DFT results

Q: What does optB88-vdW give for a slab model of the (100) surface of P1 Sc1 Sr1 (~10 Å thick, indexed on the ordered crystal's axes, outermost Sc replaced by Y)?
A: The DOS within ~0.2 eV of E$_{F}$ is 0.844 states/eV per atom.

Task: estimate the r²SCAN result for PtCu2Zn (P4/mmm).
Answer: free-carrier plasma frequency 6.64 eV, rms Fermi velocity ⟨v_F²⟩^(1/2) 10.7 ×10⁵ m/s, resistivity–mean free path product (ρλ) 12.4 ×10⁻¹⁶ Ω m², minimum plasma energy ħω_p 4.89 eV, ω$_{p}$,max 7.36 eV and electrical resistivity times electron mean free path (ρ·λ) for transport along the best axis 10.4 ×10⁻¹⁶ Ω m²

Q: What does r2SCAN with HSE06 band edges give for a C-site vacancy in 6H-carborundum (on the 2b lattice site, (x, y, z) = (1/3, 2/3, 0.04))?
A: The (-1/-2) double acceptor level above the valence band is 2.85 eV and the (-1/-2) double acceptor level below the conduction band is 0.06 eV.

Task: estimate the HSE result for Ag5SbSe4 (Cmc21).
Answer: calculated band-gap energy 0.86 eV

Q: What does r²SCAN give for Ta3Te4S2 (C2/m)?
A: The mean atomic volume is 26.6 Å3/atom.

Q: What does vdW-DF2 give for B-site Al in iridium monoboride (P6$_{3}$/mmc) (1 out of 16) (remark: doubtful: it includes the strain energy of another functional's geometry)?
A: The substitutional energy is 0.08 eV.

Q: What does r2SCAN+rVV10 give for Cl6 Cs1 Hg1 Ru1 (P312)?
A: The CBM effective mass is 5.50 mₑ.

Task: estimate the r²SCAN result for Ba7 O24 Sr1 Ti8 (I4mm).
Answer: effective mass of holes in the a–b plane 1.1 mₑ

Q: What does r²SCAN give for Cu1 Sn2 Sr1 (Cmcm)?
A: The root mean square displacement (RMSD) of Sn along the crystallographic a axis at 298 K is 0.130 Å, the Sn rms displacement from equilibrium along b, ⟨u_b²⟩^(1/2), at 298 K is 0.092 Å and the 298 K rms displacement ⟨u_c²⟩^(1/2) of tin atoms is 0.088 Å.

Task: estimate the r²SCAN result for Al3 Rh2 Y2 (C2/m).
Answer: intensity reflection coefficient at 450 nm 45 %, intensity reflection coefficient at 550 nm 48 %, intensity reflection coefficient at 633 nm 55 % and intensity reflection coefficient at 650 nm 56 %

Task: estimate the r²SCAN result for Tb on AlAs(001).
Answer: interfacial energy -2.03 J m-2

Task: estimate the PET-OMat-S (machine-learned potential) result for Co1 Ni1 Sn4 (R-3m).
Answer: minimum optical phonon frequency ω$_{min}$ at the Γ point (imaginary modes negative) 70.97 cm⁻¹

Q: What does HSE give for Ca1 Mg1 O7 V2 (C2)?
A: The calculated band-gap energy is 4.83 eV.

Q: What does r2SCAN with HSE06 band edges give for Bi-site O in half-Heusler DyPdBi (in the growth regime where the defect forms most readily)?
A: The formation energy E$_{f}$ of the defect with charge -1 for a Fermi level at the top of the valence band is 4.26 eV.

Q: What does r2SCAN+rVV10 and r2SCAN give for Mo3 Se2 Te4 (P-6m2)?
A: The strongest infrared line wavenumber is 241 cm⁻¹, the integrated molar absorption coefficient of the strongest IR band is 567 km/mol, the infrared intensity sum is 678 km/mol and the highest polar longitudinal optical phonon frequency is 337 cm⁻¹.

Task: estimate the GAM result for Zr2Ta2SiGe (Cmcm).
Answer: calculated band-gap energy 0.00 eV

Q: What does r²SCAN give for Y6CoIn2 (Imm2)?
A: The mean atomic volume is 27.6 Å3/atom.

Task: estimate the r²SCAN result for ScFe3Si2 (P6/mmm).
Answer: density of states at the Fermi energy 0.17 per eV per atom

Task: estimate the r²SCAN result for Zr2Te (P-3m1).
Answer: minimum optical phonon frequency ω$_{min}$ at the Γ point (imaginary modes negative) 134.0 cm⁻¹

Q: What does HSE give for BaTi11O20 (P-1)?
A: The size of the largest magnetic moment inside any titanium atomic sphere is 0.64 Bohr magnetons.

Q: What does MACE-MPA-0+D3(BJ) (machine-learned potential) give for Pb1 S4 Zn3 (P-43m) (remark: doubtful: the cell is unstable against strain in DFT)?
A: The elastic constant C$_{11}$ is 71.95 GPa, the elastic constant C$_{12}$ is 49.83 GPa and the elastic constant C$_{44}$ is -20.57 GPa.

Q: What does r²SCAN give for C1 K1 O1 (I4/mmm)?
A: The electric field gradient V$_{zz}$ at K is 0.88 ×10²¹ V/m², the K-site field-gradient asymmetry parameter is 0.00, the K quadrupolar coupling constant C$_{Q}$ (absolute value) is 1.28 MHz, the highest K NQR frequency is 0.640 MHz, the electric field gradient V$_{zz}$ at C is 0.70 ×10²¹ V/m² and the C-site field-gradient asymmetry parameter is 0.00.

Q: What does r2SCAN+rVV10 with HSE06 band edges give for In vacancy in In3AlSb4 (P-43m) (in the growth that favours it most) (remark: further charges may be stable)?
A: The formation energy E$_{f}$ of the defect with charge +1 for a Fermi level at the top of the valence band is 2.20 eV, the formation energy E$_{f}$ of the defect with charge 0 for a Fermi level at the top of the valence band is 2.86 eV, the formation energy E$_{f}$ of the defect with charge -1 for a Fermi level at the top of the valence band is 2.97 eV, the formation energy E$_{f}$ of the defect with charge -2 for a Fermi level at the top of the valence band is 3.28 eV and the formation energy E$_{f}$ of the defect with charge -3 for a Fermi level at the top of the valence band is 3.67 eV.

Q: What does r2SCAN+U give for Be1 O6 Si2 V1 (C2/c)?
A: The mean atomic volume is 10.5 Å3/atom.

Q: What does r²SCAN give for Au6 Zn5 (Immm)?
A: The 400–700 nm absorption cross section per volume of a sphere in water in the small-particle limit is 17 μm²/μm³ and the 700–1350 nm absorption cross section per volume of a sphere in water in the small-particle limit is 1.3 μm²/μm³.

Task: estimate the r²SCAN result for scandium orthoniobate (Pnc2).
Answer: effective mass of holes in the c direction 2.5 mₑ, hole effective mass along [010] 10 mₑ and m$_{h}$* along a 21 mₑ

Q: What does PET-MAD-S 1.6 (machine-learned potential) give for Be3 Cd2 S3 Se2 (R3m)?
A: The minimum optical phonon frequency ω$_{min}$ at the Γ point (imaginary modes negative) is 30.42 cm⁻¹.

Task: estimate the DD-PBE0 result for HfSnO4 (Cmmm).
Answer: calculated direct band gap 4.624 eV

Q: What does r2SCAN+D3(BJ) give for Al3 Ga3 S3 Se2 Te1 (P31m) (+1% equibiaxial strain in (0001))?
A: The mean atomic volume is 24.6 Å3/atom.

Task: estimate the PBEsol+SOC result for FeB-type HfSi (Pnma).
Answer: T$_{c}$ (μ* = 0.10) 0.00 K and T$_{c}$ (μ* = 0.16) 0.00 K

Task: estimate the r2SCAN+SOC result for mobile electrons in Ca1 Nb1 O6 Ta1 (P-31c) (remark: The electrons are so heavy that they may hop rather than move in bands, which the calculation assumes).
Answer: Seebeck coefficient at 900 K and a carrier concentration of 1e+18 cm⁻³ -898 uV/K, Seebeck coefficient at 900 K and a carrier concentration of 1e+19 cm⁻³ -699 uV/K, Seebeck coefficient at 900 K and a carrier concentration of 1e+20 cm⁻³ -501 uV/K and Seebeck coefficient at 900 K and a carrier concentration of 1e+21 cm⁻³ -305 uV/K

Q: What does r2SCAN with HSE06 band edges give for N on the Ge site in phenacite-type germanium(IV) nitride?
A: The (+1/0) donor level above the valence band is 0.99 eV, the (+1/0) donor level below the conduction band is 2.71 eV, the (0/-1) acceptor level above the valence band is 1.90 eV, the (0/-1) acceptor level below the conduction band is 1.80 eV, the (-1/-2) double acceptor level above the valence band is 2.68 eV and the (-1/-2) double acceptor level below the conduction band is 1.02 eV.